DFT results

Tc2CaSi2 (I4/mmm, #139) | DFT (r2SCAN) | formation energy: -0.49 eV/atom
PtMgLi2 (Fm-3m, #225) | DFT-PBE | formation energy: -0.47 eV/atom
Cs8O (Fm-3m, #225) | DFT (r2SCAN) | formation energy: -0.35 eV/atom
ZrCaNI3 (P21/c, #14) | r2SCAN+rVV10 | formation energy: -1.74 eV/atom
RhNb4P (I422, #97) | DFT (r2SCAN) | formation energy: -0.58 eV/atom
TcGaI4Cl3 (P21/m, #11) | r2SCAN+rVV10 | formation energy: -0.68 eV/atom
Li2BiO3H (Pm, #6) | r2SCAN+D4 | formation energy: -1.63 eV/atom
Cd4AgPd4Gd (P4/m, #83) | DFT (r2SCAN) | formation energy: -0.47 eV/atom